Calculated properties

O3-NaScO2 (space group R-3m)
functional: PET-OMat-S (machine-learned potential)
volume of the conventional unit cell (hexagonal axes): 144.3 Å³
number of atoms in the cell: 12

CdHgS2 (space group R3m)
functional: revPBE+D3
conventional cell volume (hexagonal axes, 12 atoms): 305.9 Å³

tetragonal HgCdZn₂Te₄ (space group P4̄m2, no. 115)
functional: DFT (PBEsol)
unit cell volume: 247.9 Å³
number of formula units Z: 1

orthorhombic ScIrBi (space group Cmcm, no. 63)
functional: r²SCAN+rVV10
conventional cell volume (Z = 4): 268.0 Å³
volume per atom: 22.33 Å³

orthorhombic MgVO₃ (space group Cmcm, no. 63)
functional: DFT (PBEsol)
cell volume (Z = 4): 277.4 Å³
volume per atom: 13.87 Å³

trigonal Cd₂ZnSSe₂ (space group P3m1, no. 156)
functional: r²SCAN+rVV10+SOC
cell volume V: 302.5 Å³
number of atoms in the cell: 12

tetragonal Co₄Cd (space group I4/m, no. 87)
functional: r2SCAN meta-GGA
volume of the conventional unit cell: 127.0 Å³
number of formula units Z: 2

trigonal CaAl₂C₂ (space group P3̄m1, no. 164)
functional: PET-OMAD-S (machine-learned potential)
conventional cell volume: 64.15 Å³
number of formula units Z: 1

K2MgF4 (space group I4/mmm)
functional: HSE06 hybrid DFT
cell volume: 210.6 Å³
number of atoms in the cell: 14

Ba3RhNb4O15 (space group P4/mbm)
functional: r2SCAN meta-GGA
unit cell volume: 629.3 Å³
number of atoms in the cell: 46

rhombohedral PbCdTe₂ (space group R3̄m, no. 166)
functional: PET-OMat-S (machine-learned potential)
unit cell volume (hexagonal axes): 384.3 Å³
number of atoms in the cell: 12

tetragonal V₄Re₅ (space group I4/mmm, no. 139)
functional: DFT (PBEsol)
unit cell volume (18 atoms): 247.3 Å³

Rb2MnCl6 (space group Fm-3m)
functional: r²SCAN+U+rVV10
cell volume (36 atoms): 929.2 Å³

CsI7Br12 (space group P-1)
functional: r²SCAN+rVV10
cell volume V: 831.2 Å³
number of atoms in the cell: 20

monoclinic Ni₃Rh₄Ir (space group C2/m, no. 12)
functional: r2SCAN meta-GGA
unit cell volume (Z = 2): 205.0 Å³

trigonal Y₃Sb₂Te (space group P3̄m1, no. 164)
functional: r²SCAN+D3(BJ)-ATM
volume of the conventional unit cell (6 atoms): 176.4 Å³
volume per atom: 29.39 Å³